DFT results

Ca-Nb-Ru compound CaNb2Ru3 (P4/mmm)
functional: r2SCAN
Re(ε) at 633 nm: 6.8
ε_2 at 633 nm: 28

Cs3Hg2PdF9 (cesium mercury palladium fluoride) (P-3m1)
functional: r2SCAN
E_f: -2.18 eV per atom

Mo2O2(PO4)(P2O7) (Cc)
functional: r2SCAN+U shifted to the HSE06 gap
static index of refraction (electronic only): 1.84
high-frequency dielectric constant ε_∞: 3.38
n at 589 nm: 1.86
birefringence in the long-wavelength limit: 0.122
birefringence at 589 nm: 0.084
E_onset (direct absorption, α = 1/μm): 1.57 eV

Ba2MgAs2 (barium magnesium arsenide) (Cmc2_1)
functional: PET-MAD-S 1.6 (machine-learned potential)
lowest zone-center optical phonon frequency (negative if imaginary): 61.82 1/cm
average lattice thermal conductivity at 300 K: 1.828 W m-1 K-1
average lattice thermal conductivity of the isotopically pure crystal at 300 K: 1.837 W m-1 K-1

AgMgAlF6 (P-31c), electrons
functional: HSE06+SOC
maximum PF/τ at 300 K: 3.1 ×10¹⁰ W/(m K² s)

yttrium fluoride (101) grown on nickel monoaluminide (111)
functional: r2SCAN+rVV10
remark: this method missed its lab check
clamped-ion relative permittivity of the film in the thickness direction: 2.56

Zr4N5 (C2/m)
functional: phonons alone in r2SCAN, at 300 K
r2SCAN electron mean free path at 300 K, including any spin-orbit correction: 3.9 nm
phonon-limited electrical resistivity at 300 K: 87.95 μΩ·cm

ordered Mg0.5Cd0.5Cu2O3 (Pmm2)
functional: r2SCAN
remark: doubtful: two programs disagree under PBEsol
average nearest-neighbour interatomic distance: 1.936 Å

double perovskite Cs2NaTbCl6, n-type carriers
functional: r2SCAN+SOC
maximum PF/τ at 300 K: 11 ×10¹⁰ W/(m K² s)
maximum PF/τ at 600 K: 24 ×10¹⁰ W/(m K² s)
maximum PF/τ at 900 K: 29 ×10¹⁰ W/(m K² s)

WTlOBr4 (C2/m), neutral vacant bromine site (site 2 of 2), 28-atom cell
functional: PBEsol
density of states N(E) averaged over approximately E_F ± 0.4 eV: 0.590 states/eV per atom

Y-Pd-Ga-Sn compound Y2Pd4Ga3Sn (P-4m2)
functional: r2SCAN
reflectivity (450 nm): 44 %
reflectivity (550 nm): 55 %
reflectivity (633 nm): 62 %
reflectivity (650 nm): 62 %

Sr-Ir compound Sr3Ir (R-3)
functional: r2SCAN+rVV10
interlayer sliding barrier: 2.62 meV/Å²
sliding barrier ΔE_slide (larger value if there are two inequivalent gaps): 2.62 meV/Å²

GdNi2P2 (I4/mmm)
functional: r2SCAN
density of states at the Fermi energy: 0.31 per eV per atom

Ni8PdP2 (P-1)
functional: r2SCAN
minimum Ni–P interatomic distance: 2.19 Å
minimum Ni–Pd interatomic distance: 2.53 Å

BaZn2GaP (barium zinc gallium phosphide) (I4mm)
functional: r2SCAN
V_zz(Ba): 4.73 ×10²¹ V/m²
η_Q(Ba): 0.00
absolute value of the nuclear quadrupole coupling constant of barium: 27.0 MHz
highest zero-field quadrupole resonance frequency of the Ba nuclei: 13.5 MHz
V_zz(Zn): -3.96 ×10²¹ V/m²
η_Q(Zn): 0.80

Ag2SnTeS2 (Imm2), vacant tellurium site, in the growth that favours it most
functional: r2SCAN+rVV10 with HSE06 band edges
formation energy (charge 0, Fermi level at VBM): 1.20 eV
formation energy (charge -1, Fermi level at VBM): 1.96 eV
formation energy (charge -2, Fermi level at VBM): 3.27 eV

Na2ThBr6 (sodium thorium bromide) (P-31m)
functional: DD-RSH-CAM
calculated energy band gap: 6.97 eV

Bi2Hg4TaF12 (P1), wavelength: 633, thickness: 10
functional: r2SCAN+rVV10, from the optical spectrum
ħω_p (Drude): 3.60 eV

lithium niobate-type ZnGeO3
functional: PBEsol
average high-frequency dielectric constant: 4.849
static refractive index n(0) averaged over directions: 2.202
birefringence n_∥ − n_⊥ relative to the optic axis: -0.021

FrScSe2 (francium scandium selenide) (P6_3/mmc)
functional: PET-MAD-S 1.6 (machine-learned potential)
c44: 17.98 GPa
VRH Poisson's ratio: 0.260
v_L (polycrystal): 3.461 km/s
transverse acoustic velocity v_T in polycrystalline form: 1.970 km/s
Debye characteristic temperature from elastic data: 208.9 K

NiSnO3 (nickel tin oxide) (R-3), at 600 K
functional: r2SCAN+U
κ_L along a in a single 100 nm grain: 4.2 W m-1 K-1
intragrain lattice thermal conductivity along b for a grain size of 100 nm: 4.2 W m-1 K-1
c-axis lattice thermal conductivity of a single 100 nm grain: 4.0 W m-1 K-1

BaMn(PO4)F2 (P2_1/c)
functional: HSE06
calculated energy band gap: 3.26 eV

GdB12H12 (Cc)
functional: r2SCAN
remark: has imaginary modes
wavenumber of the most imaginary phonon mode: -339 1/cm
frequency of the highest phonon mode: 2674 1/cm

CuZn3InS5 (copper zinc indium sulfide) (P1), vacant indium site, site 1a at 0.5 0.06 0.8, in the growth that favours it most
functional: r2SCAN with HSE06 band edges
remark: further charges may be stable
E_form (E_F at midgap): 1.76 eV

Sc-Rh-Ga compound Sc2RhGa3 (P6_3/mmc)
functional: r2SCAN
remark: doubtful: the average over energy may be far from the value at the Fermi level itself, and can even change the other way
density of states N(E) averaged over approximately E_F ± 0.4 eV: 0.544 states/eV per atom

Sc-Ni-Bi compound ScNiBi2 (P4/nmm)
functional: LDA
density of states N(E) averaged over approximately E_F ± 0.2 eV: 0.639 states/eV per atom

La-Pt-Bi compound La4Pt2Bi (Cmcm)
functional: r2SCAN
calculated band gap in the presence of spin-orbit coupling: 0.00 eV

Sr2YSnN3 (strontium yttrium tin nitride) (I-42m)
functional: r2SCAN
ρ_calc: 5.19 g/cc
decomposition energy (negative if stable): 125 meV atom⁻¹
cohesive energy (E_coh): 4.56 eV per atom

In2AlF6 (indium aluminum fluoride) (C2/m), (010) facet, 7.2 Å film
functional: r2SCAN+D4
remark: doubtful
vacuum work function: 5.56 eV

Al2Si2O7 (C2/m), titanium replacing aluminum, in the growth that favours it most
functional: r2SCAN with HSE06 band edges
remark: The perfect crystal gains by a distortion that a defect or a carrier set off in another calculation, so it is probably unstable at 0 K, and these numbers are for the undistorted form; Its formation energy is below zero at every Fermi level, so either the crystal takes up this defect in bulk, or a competing phase that would limit it isn't listed
formation energy (charge +1, Fermi level at VBM): -3.84 eV
formation energy (charge 0, Fermi level at VBM): -0.66 eV
formation energy (charge -1, Fermi level at VBM): 5.08 eV
formation energy (charge -2, Fermi level at VBM): 12.39 eV
formation energy (charge -3, Fermi level at VBM): 18.67 eV

Be2PN3 (Cmc2_1), sulfur replacing nitrogen, site 8b at 0.16 0.17 0.38
functional: r2SCAN with HSE06 band edges
emission bandwidth at 300 K for hole capture by a center of charge 0: 0.94 eV

LaGaF6 (lanthanum gallium fluoride) (Fm-3m)
functional: r2SCAN
E_f: -3.62 eV per atom